DFT results

## high quartz (silicon dioxide)
RPBE results
volume of the unit cell: 127.6 Å³
number of atoms in the cell: 9

## Al2SbP (space group R-3m)
PBEsol results
volume of the unit cell (hexagonal axes): 231.5 Å³
number of formula units Z: 3

## I$_6$InNaRb$_2$ (space group #225)
r²SCAN+rVV10 results
volume of the unit cell (40 atoms): 1684 Å³
volume per atom: 42.11 Å³

## GdInPd (space group #189)
PBE results
volume of the unit cell: 204.3 Å³
number of atoms in the cell: 9

## ZrCuGe (space group P63/mmc)
HISS results
volume of the unit cell: 96.90 Å³
number of formula units Z: 2
volume per atom: 16.15 Å³

## C$_2$TaW (space group #187)
PBEsol results
volume of the unit cell (Z = 2): 86.12 Å³

## LaTe$_2$ (lanthanum ditelluride) (space group #59)
PBE+D3(BJ) results
volume of the unit cell (6 atoms): 185.2 Å³
volume per atom: 30.87 Å³

## TaTe2H (space group R3m)
LDA results
volume of the unit cell (hexagonal axes, 12 atoms): 232.6 Å³
volume per atom: 19.38 Å³

## MnPd (space group #123)
PBE+rVV10L results
volume of the unit cell: 28.99 Å³
number of atoms in the cell: 2

## AsBiGaIn (space group #25)
PBE+D3(BJ) results
volume of the unit cell (Z = 1): 120.6 Å³

## MoPt$_4$ (space group #87)
r2SCAN results
volume of the unit cell: 151.9 Å³
number of formula units Z: 2

## Ag$_2$GaMg$_8$ (space group #71)
r2SCAN results
volume of the unit cell: 444.4 Å³
number of formula units Z: 2

## C$_2$TaW$_2$ (space group #12)
HSE12s results
volume of the unit cell: 117.3 Å³
number of formula units Z: 2
volume per atom: 11.73 Å³

## LaS (space group P63/mmc)
PBEsol results
volume of the unit cell (4 atoms): 100.5 Å³

## GeO$_4$Si (space group #187)
r²SCAN+D3(BJ) results
volume of the unit cell: 223.7 Å³
number of formula units Z: 2

## BC8 elemental silicon
PBEsol results
volume of the unit cell: 287.7 Å³
number of atoms in the cell: 16

## LiSe$_8$ (space group #2)
r²SCAN+D3(BJ) results
volume of the unit cell: 234.6 Å³
number of formula units Z: 1

## Ca3SiSe (space group P3m1)
LDA results
volume of the unit cell (5 atoms): 134.9 Å³

## Pb$_3$S$_2$Se (space group #11)
PBEsol results
volume of the unit cell: 317.8 Å³
number of formula units Z: 2

## TiTa2Al2 (space group P4/mbm)
optB88-vdW results
volume of the unit cell (Z = 2): 169.1 Å³
volume per atom: 16.91 Å³

## CaCd$_2$Cs$_2$Te$_4$ (space group #12)
r2SCAN results
volume of the unit cell: 699.0 Å³
number of atoms in the cell: 18

## AgHRb$_2$Te (space group #123)
r²SCAN+rVV10 results
volume of the unit cell: 146.3 Å³
number of formula units Z: 1
volume per atom: 29.25 Å³

## CS$_3$Te$_3$Y$_8$ (space group #166)
r²SCAN+rVV10 results
volume of the unit cell (hexagonal axes): 1144 Å³
number of atoms in the cell: 45

## orthorhombic perovskite calcium zirconium oxide
r2SCAN results
volume of the unit cell (20 atoms): 258.0 Å³